{"compound": "Li3BiO3", "space_group": "R-3", "method": "DFT (r2SCAN)", "unit-cell volume (hexagonal axes, 42 atoms) [Å³]": 544.3}
{"compound": "NbSe2Cl2", "space_group": "C2/m, No. 12", "method": "optB86b-vdW", "unit cell volume [Å³]": 465.2, "number of atoms in the cell": 20}
{"compound": "Cu3NiSe2S2", "space_group": "Cmm2, No. 35", "method": "DFT (r2SCAN)", "conventional cell volume (Z = 2) [Å³]": 310.6}
{"compound": "Cs2AgPBr6", "space_group": "Fm-3m, No. 225", "method": "LAK", "cell volume V (Z = 4) [Å³]": 1314, "volume per atom [Å³]": 32.85}
{"compound": "Y2Mn2O3S3", "space_group": "P-4m2, No. 115", "method": "DFT-PBEsol", "unit cell volume [Å³]": 155.8, "number of formula units Z": 1, "volume per atom [Å³]": 15.58}
{"compound": "Li5Br4F", "space_group": "R-3m, No. 166", "method": "hybrid DFT (HSE06)", "volume of the conventional unit cell (hexagonal axes, Z = 3) [Å³]": 538.2}
{"compound": "Fe3Ir13", "space_group": "Amm2, No. 38", "method": "DFT (r2SCAN)", "cell volume V (32 atoms) [Å³]": 444.8}
{"compound": "Ti26Ta3Nb3N32", "space_group": "R32, No. 155", "method": "DFT (r2SCAN)", "volume of the conventional unit cell (hexagonal axes) [Å³]": 1866, "number of atoms in the cell": 192}
{"compound": "Mg2OsH6", "space_group": "Fm-3m, No. 225", "method": "DFT-PBEsol", "volume of the conventional unit cell [Å³]": 289.2, "number of formula units Z": 4}
{"compound": "pilsenite (Bi4Te3)", "space_group": "R-3m", "method": "optB86b-vdW", "cell volume (hexagonal axes, Z = 3) [Å³]": 723.7}
{"compound": "Zr4BBr6", "space_group": "Pbam", "method": "r²SCAN+rVV10", "cell volume [Å³]": 577.1, "number of formula units Z": 2}
{"compound": "La4GeAsTe2", "space_group": "P2/m, No. 10", "method": "r²SCAN+rVV10", "unit cell volume [Å³]": 255.9, "number of atoms in the cell": 8, "volume per atom [Å³]": 31.99}